GaAl2NAs2 (P3m1) | DFT-PBE | unit-cell volume: 113.5 Å³ | number of formula units Z: 1
SrCuAu4Zn2 (R-3m) | DFT (r2SCAN) | unit-cell volume (hexagonal axes, Z = 3): 460.8 Å³